Simulation summary

crystal	symmetry	system	functional	result
MgNi2H3	Cmce	(110) surface, 9.9 Å film	PET-OMat-S (machine-learned potential)	specific surface energy 0.85 J/m^2
SrAl2B2O7	R32	-	DFT (PBEsol)	highest zone-center phonon frequency of the computed cell 1273 cm⁻¹